With r²SCAN, we obtain for ZrV2B2 [I4/mmm] an interband ε2 at 3 eV of 19 and an interband ε2 at 5 eV of 10. With r²SCAN, we obtain for La5Pb3Ru [P63/mcm] an interband ε2 at 3 eV of 13 and an interband ε2 at 5 eV of 8.8. With r²SCAN, we obtain for CuIr8Y3 [R3m] an interband ε2 at 0.5 eV of 80, an interband ε2 at 0.75 eV of 82, an interband ε2 at 1 eV of 59, an interband ε2 at 1.25 eV of 50, an interband ε2 at 1.5 eV of 50 and an interband ε2 at 2 eV of 38. Calculations on LaRhSc [P4/nmm] with r²SCAN yield an interband ε2 at 0.5 eV of 46, an interband ε2 at 0.75 eV of 29, an interband ε2 at 1 eV of 26, an interband ε2 at 1.25 eV of 17, an interband ε2 at 1.5 eV of 16 and an interband ε2 at 2 eV of 15. Calculations on Ti3V2Zn [P4/mmm] with r²SCAN yield an interband ε2 at 0.5 eV of 58, an interband ε2 at 0.75 eV of 49, an interband ε2 at 1 eV of 28, an interband ε2 at 1.25 eV of 21, an interband ε2 at 1.5 eV of 24 and an interband ε2 at 2 eV of 19. Calculations on AlCu2Hf2InNi2 [P-4m2] with r²SCAN yield an interband ε2 at 0.5 eV of 14, an interband ε2 at 0.75 eV of 34, an interband ε2 at 1 eV of 41, an interband ε2 at 1.25 eV of 31, an interband ε2 at 1.5 eV of 24 and an interband ε2 at 2 eV of 13. Calculations on HfNi2Y [P4/mmm] with r²SCAN yield an interband ε2 at 0.5 eV of 44, an interband ε2 at 0.75 eV of 27, an interband ε2 at 1 eV of 22, an interband ε2 at 1.25 eV of 24, an interband ε2 at 1.5 eV of 13 and an interband ε2 at 2 eV of 10. With r²SCAN, we obtain for AmPt [Cmcm] an interband ε2 at 0.5 eV of 46, an interband ε2 at 0.75 eV of 30, an interband ε2 at 1 eV of 25, an interband ε2 at 1.25 eV of 23, an interband ε2 at 1.5 eV of 21 and an interband ε2 at 2 eV of 17.